Computed values

DFT-PBEsol run on Ni₂PdPt₂Fe₂ (C2/m) finished: formation energy from the elements = -0.1 eV per atom
DFT-r2SCAN run on Ti2CuAuSi2 (P-4m2) finished: formation energy from the elements = -0.5 eV per atom
DFT-r2SCAN run on MoLa₂C₂ (P4₂/mnm) finished: formation energy from the elements = -0.3 eV per atom
DFT-r2SCAN run on CoHfGe₂ (P4/nmm) finished: formation energy from the elements = -0.4 eV per atom
DFT-r2SCAN run on InHg₂Eu (Fm3̄m) finished: formation energy from the elements = -0.5 eV per atom
DFT-HSE06 run on PtIrCaGe₂ (P4/nmm) finished: formation energy from the elements = -0.8 eV per atom
r2SCAN+U+rVV10 run on MnBiFrCl₆ (P312) finished: formation energy from the elements = -1.6 eV per atom
OFR2 run on A15 IrCr₃ finished: formation energy from the elements = -0.1 eV per atom
DFT-r2SCAN run on Yb2Ni7 (R-3m) finished: formation energy from the elements = -0.3 eV per atom
DFT-r2SCAN run on GaInAsSb (Pmm2) finished: formation energy from the elements = -0.3 eV per atom
DFT-r2SCAN run on Ni4CuGa (C2/m) finished: formation energy from the elements = -0.1 eV per atom
DFT-r2SCAN run on W₈TaZr (P1̄) finished: formation energy from the elements = 0.0 eV per atom